Calculated properties

CdSnAs2 (100) grown on InGaAs2 (001) [zincblende (100)], fit 4 | r²SCAN+rVV10 (remark: not checked against measurements) | band offset VBM(CdSnAs2) − VBM(InGaAs2) -0.05 eV | band offset CBM(CdSnAs2) − CBM(InGaAs2) -0.29 eV
Sc3SeS2 [Immm, No. 71], (001) face, terminated by a half layer of ScSe over S | DFT (r2SCAN) | surface energy 0.78 J/m^2
Na2SiP2 [Ibam] | DFT (r2SCAN) | electron effective mass m_n* (density of states) 1.1 m₀ | conduction-band effective DOS at 300 K 2.8e+19 per cm³ | energy difference between the first and second conduction bands 0.87 eV | hole effective mass m_h* 1.4 m₀ | m_h* (DOS) 2.7 m₀ | N_v at 300 K 1.1e+20 per cm³
Y3CuGa2 [Pnma] | DFT (r2SCAN) | shortest Cu–Ga bond length 2.55 Å | shortest Y–Cu bond length 2.94 Å
Sn2Ni4Sm [I4/mcm, No. 140] | DFT (r2SCAN) | bare conduction-electron plasma energy E_p 3.60 eV | unscreened plasma energy (minimum over polarisation directions) 3.24 eV | ħω of the lowest plasmon 14.10 eV | localised surface plasmon Q factor (−ε_1/ε_2) for 633 nm light 0.08 | solar-weighted absorptance of an optically thick sample 46 % | visible light transmittance of a 10 nm film 32 %
ReKF6 [Fm-3m, No. 225], +1% uniaxial strain along [110] | DFT (PBEsol) (remark: doubtful: the average over energy may be far from the value at the Fermi level itself, and can even change the other way) | near-Fermi-level density of states (DOS, window half-width ≈ 0.2 eV) 1.018 states/eV per atom
MgSiAsP [I212121, No. 24] | DFT (r2SCAN) | E above hull 5 meV/atom | cohesion energy 3.63 eV atom⁻¹ | crystal density 2.98 g/cm^3
InP (110)/cubic ZrO2 (110) interface | r²SCAN+rVV10 | work of interfacial separation 0.777 J/m^2 | closest atomic contact across the interface 2.08 Å | interfacial dipole 1.74 eV
LaGa0.5Sc0.5O3/CaZr0.25Sn0.75O3 on LaGa0.5Sc0.5O3(001) | a dielectric-dependent hybrid+SOC | band offset VBM(LaGa0.5Sc0.5O3) − VBM(CaZr0.25Sn0.75O3) 0.899 eV | calculated band gap of LaGa0.5Sc0.5O3 6.556 eV | calculated band gap of CaZr0.25Sn0.75O3 5.736 eV
GaV4S8 [F-43m] | r²SCAN+D4 | elastic tensor component C33 143 GPa | elastic tensor component C44 59.7 GPa | elastic tensor component C66 59.7 GPa
SnTi4O10 [P-1, No. 2] | DFT (r2SCAN) (remark: has imaginary modes) | high-frequency dielectric constant 6.11 | refraction index 2.47 | optical anisotropy Δn 0.235 | reflectance in the transparent region below the gap 0.180 | electronic polarizability α_e 24.3 Å³ per formula unit | highest LO frequency of the IR-active modes 809 cm⁻¹
Sn3IrCa3 [C2/m, No. 12] | DFT (r2SCAN) | calculated E_g 0.00 eV
CaAl2SiO4(OH)4 [I41/a] | DFT (r2SCAN) | electric field gradient (EFG) V_zz at calcium nuclei -0.128 ×10²¹ V/m² | asymmetry parameter of the electric field gradient at Ca 0.00 | unsigned quadrupole coupling constant (QCC) of Ca 0.126 MHz | frequency of the uppermost Ca NQR line 0.027 MHz | electric field gradient (EFG) V_zz at aluminum nuclei -0.79 ×10²¹ V/m² | asymmetry parameter of the electric field gradient at Al 0.31
coesite (SiO2) | hybrid DFT (HSE06) | calculated E_g 7.71 eV; vs measured: SiO2 (quartz, P3121): band gap 9.0 eV (approximate)
Cu3Pd2Co2 [Imm2, No. 44], -1% uniaxial strain along [100] | EAM (force field) | strain energy E_s 0.471 meV/atom | uniaxial stress (tension positive) -1.236 GPa
CaZr(BO3)2 [R-3], electrons | r²SCAN+SOC | Seebeck coefficient α for a doping density of 1e+18/cm³ at 300 K -681 μV/K | Seebeck coefficient α for a doping density of 1e+19/cm³ at 300 K -483 μV/K | Seebeck coefficient α for a doping density of 1e+20/cm³ at 300 K -288 μV/K | Seebeck coefficient α for a doping density of 1e+21/cm³ at 300 K -117 μV/K
Bi2O6S [C2/c, No. 15] | hybrid DFT (HSE06) | calculated E_g (direct) 4.34 eV | calculated band gap with SOC 3.40 eV | calculated E_g^dir (with SOC) 3.90 eV
AgLiC2 [P-6m2, No. 187] | DFT (LDA) | average volume per atom 15.1 Å3/atom
Ir6Bi4O19 [I23, No. 197] | DFT (r2SCAN) | shortest Ir–O bond length 1.93 Å | shortest Bi–O bond length 2.39 Å
PdCaGeO5 [C2/c, No. 15] | DFT (r2SCAN) | average Bader volume of Ca 11.8 Å3 | average Bader volume of Pd 10.9 Å3 | average Bader volume of Ge 7.9 Å3 | average Bader volume of O 13.1 Å3
V7Mn8Si [R3m] | PBEsol+DMFT at 600 K with a fixed double counting | proportion of states on the magnetic ions at the poorer edge of the DMFT band gap, defined as 0 if the gap is absent or set by a broad band 0.00 % | mean long-time local moment on manganese in dynamical mean-field theory 0.80 Bohr magnetons
Na2Co(AsO4)(CO3) [P21/m] | r²SCAN+U | unsigned quadrupole coupling constant (QCC) of Co 17.8 MHz | frequency of the uppermost Co NQR line 3.80 MHz | electric field gradient (EFG) V_zz at carbon nuclei 2.80 ×10²¹ V/m² | asymmetry parameter of the electric field gradient at C 0.45 | electric field gradient (EFG) V_zz at arsenic nuclei -1.63 ×10²¹ V/m² | asymmetry parameter of the electric field gradient at As 0.89
a-Ni45Cu14Si18P23 (at.%) | DFT (r2SCAN) (remark: a learned potential made the glass; not converged) | S(300 K) -0.4 μV/K
KCuS [Pnma], K on Cu's site, in the growth that favours it most | r²SCAN+rVV10 with HSE06 band edges | defect formation energy at mid-gap 0.86 eV
NiFeTa [Imma, No. 74] | DFT (r2SCAN) | number of electrons in occupied 5d states per Ta atom 4.1 | normalized first moment of the occupied Ta 5d projected density of states about E_F -2.59 eV | number of electrons in occupied 3d states per Fe atom 6.7 | normalized first moment of the occupied Fe 3d projected density of states about E_F -2.87 eV | number of electrons in occupied 3d states per Ni atom 8.8 | normalized first moment of the occupied Ni 3d projected density of states about E_F -2.58 eV
C17H18O5 [C2, No. 5] | hybrid DFT (HSE06) | calculated E_g (direct) 3.70 eV | calculated band gap with SOC 3.69 eV
Pb2SeS [R-3m, No. 166] | r²SCAN+SOC | SOC-induced valence-band spin splitting 0.00 meV | k-linear spin-splitting coefficient of the valence band 0.00 eV Å | SOC-induced conduction-band spin splitting 0.00 meV | spin-splitting coefficient α_CB 0.00 eV Å
C36H30As2N2O4Pd [P-1, No. 2] | r²SCAN+rVV10 | electron effective mass at 24° from the b axis 5.0 m₀ | electron effective mass in a direction tilted 3 degrees from the c axis 6.4 m₀ | electron effective mass m* along a direction tilted 4° from the reciprocal axis a* 33 m₀
PdGe on 4H-SiC(0001) | r²SCAN with HSE06 band edges (remark: this method failed its lab check) | Schottky barrier Φ_n 1.67 eV | Schottky barrier Φ_p 1.47 eV
HgCd5O6 [C2/m], neutral O vacancy, site 8j at 0.25 0.33 0.75, O-rich | DFT (r2SCAN) | defect formation enthalpy ΔH_f 2.06 eV
Ga3Hf2 [Fdd2, No. 43] | DFT (r2SCAN) | Hf 5d partial density of states at the Fermi level per eV per Hf atom 0.77 | Ga 4s partial density of states at the Fermi level per eV per Ga atom 0.013 | Ga 4p partial density of states at the Fermi level per eV per Ga atom 0.15
CoCaF5 [C2/m, No. 12] | r²SCAN+U | site-averaged Co spin moment (incl. induced contributions) 4 Bohr magnetons